First-principles data

rubidium silver zinc selenide (RbAgZnSe2) [Cmme, orthorhombic] was studied in HISS, where its cell volume V (20 atoms) equals 572.3 Å³.